DFT results

Ba6K3SbAs2O3 (#12) was studied in HLE16, where its hole mass (harmonic mean over directions) equals 0.507 m_e.
Within PBEsol, Na2YGaS4 (I-4) (remark: doubtful: two programs disagree under PBEsol) is found to have a hole mass (harmonic mean over directions) of 2.503 m_e.
Ca6Si2SO (#12) was studied in PBEsol+D3(BJ), where its hole mass (harmonic mean over directions) equals 0.186 m_e.
ZnAt2 (P42/nmc) was studied in LDA, where its hole mass (harmonic mean over directions) equals 0.342 m_e, its shear modulus (Hill average) equals 8.51 GPa, its Young's modulus (Hill average) equals 22.12 GPa, its elastic constant C11 equals 48.49 GPa and its elastic constant C12 equals 4.87 GPa.